Computed values

GaSeS (50% S) (space group P6₃/mmc), randomly mixed alloy by hybrid DFT (HSE06) -> K-valley conduction band energy relative to the VBM 2.33 eV
GeSeTe (6.2% Te) (space group Pnma), randomly mixed alloy by hybrid DFT (HSE06) -> band gap from the valence band maximum to the conduction band edge near k = (0, 0.38, 0) 1.41 eV, band gap from the valence band maximum to the conduction band edge near k = (0, 0.31, 0.23) 1.49 eV, energy gap to the conduction band edge at the zone-boundary point k = (0, 0.5, 0) 1.62 eV, band gap from the valence band maximum to the conduction band edge near k = (0, 0, 0.32) 1.75 eV, band gap from the valence band maximum to the conduction band edge near k = (0, 0, 0.47) 1.76 eV
Mg0.65Zn0.35WO4 (space group P2/c), random alloy by hybrid DFT (HSE06) -> band gap from the valence band maximum to the conduction band edge near k = (0.26, 0.36, −0.25) 4.92 eV, energy gap to the conduction band edge at the Γ point 5.00 eV, band gap from the valence band maximum to the conduction band edge near k = (0.4, 0.29, 0.11) 5.01 eV, band gap from the valence band maximum to the conduction band edge near k = (0.24, 0.5, 0.39) 5.06 eV
SnS0.625Se0.375 (space group Pnma), random alloy by hybrid DFT (HSE06) -> energy gap to the conduction band edge at the Γ point 1.41 eV, band gap from the valence band maximum to the conduction band edge near k = (0, 0.49, 0.12) 1.46 eV
Sr0.65Ba0.35WO4 (space group I41/a), random alloy by hybrid DFT (HSE06) -> energy gap to the conduction band edge at the zone-boundary point k = (0, 0, 1) 6.23 eV, band gap from the valence band maximum to the conduction band edge near k = (0.36, 0.54, 0) 6.34 eV, band gap from the valence band maximum to the conduction band edge near k = (0.3, 0.06, 1) 6.44 eV
La₀.₂₅Y₀.₇₅VO₄ (space group I4₁/amd), randomly mixed alloy by hybrid DFT (HSE06) -> band gap from the valence band maximum to the conduction band edge near k = (0, 0, 0.19) 4.64 eV
Ga0.25Sc0.75TaO4 (space group P2/c), random alloy by hybrid DFT (HSE06) -> band gap from the valence band maximum to the conduction band edge near k = (0.37, 0, −0.1) 6.13 eV
Cu2SiSe1.5S1.5 (space group Cc), random alloy by hybrid DFT (HSE06) -> energy gap to the conduction band edge at the zone-boundary point k = (0, 1, 0) 2.15 eV, band gap from the valence band maximum to the conduction band edge near k = (0.6, 0, −0.59) 2.29 eV, energy gap to the conduction band edge at the zone-boundary point k = (0.5, 0.5, −0.5) 2.31 eV